Computed values

According to DFT-r2SCAN, ScBaSi (P4/nmm, no. 129) has a modulus of the scandium nuclear quadrupole coupling e²Qq/h of 22.6 MHz, a Sc NQR frequency ν_NQR (highest line) of 4.84 MHz, an electric field gradient Vzz at Si of 1.87 ×10²¹ V/m² and an asymmetry parameter of the electric field gradient at Si of 0.00.
According to r2SCAN+U+rVV10, NiCsI3 (P6_3/mmc, no. 194) (absolute temperature 300 K) has a lattice thermal conductivity along the a axis within a single 100 nm grain of 0.32 W/m-K, a lattice thermal conductivity along the b axis within a single 100 nm grain of 0.32 W/m-K and an intragrain lattice thermal conductivity along c for a grain size of 100 nm of 1.0 W/m-K.
According to DFT-r2SCAN, CuNiV2 (P4/mmm, no. 123) has a width of the energy range where the principal components of Re ε differ in sign of 0.00 eV and an interband ε2 averaged over 800–2500 nm of 45.
At the DFT-r2SCAN level, Nb6Ta5Ti (Immm, no. 71) shows an atomic volume of 18.0 Å^3/atom.
According to r2SCAN with hybrid band edges, a Ta0.6Y0.4O2.1/4H-SiC gate stack (remark: a learned potential made the glass) has a valence band offset (VBO, hole barrier) of 2.554 eV.
At the r2SCAN+rVV10 level, orthorhombic Sr2SnS4(010) covered by cubic Ag(110) shows a smallest cross-interface atomic separation of 2.53 Å and a dipole potential step across the interface of 1.03 eV.
According to DFT-PBEsol, RuCs2Br5Cl (I4mm, no. 107) has a ΔHf of -1.19 eV per atom.
According to r2SCAN+rVV10, the (10-1) TaS4 surface (C2/c, no. 15) (outermost layer S, subsurface 2 S and S, from the bulk band edges) has an E_vac − E_CBM of 3.93 eV.